r2SCAN gives orthorhombic Al3CuLa2 in Fmmm a density of states at the Fermi energy of 0.82 per eV per atom.

In the lab, Sb2Te1.5Se1.5 (alloy) shows an optical gap of 0.09 eV (optical properties). DD-r2SCANH with spin-orbit coupling gives monoclinic ordered Sb2Te1.5Se1.5 in P21/m a calculated band gap of 0.67 eV.

PBEsol+D3(BJ) gives rhombohedral Ca4N2ClI in R-3m a ΔE_f of -1.69 eV atom⁻¹.

HSE06 predicts that trigonal Sn3Cu5Ni4 in P3m1 ((11-20) biaxial strain, ε = -0.5%) has an electronic DOS in a window of about ±0.4 eV centered on the Fermi energy of 0.325 states/eV per atom, a strain-induced change in total energy of 0.467 meV per atom and a mean in-plane normal stress in the tension-positive convention of -1.166 GPa.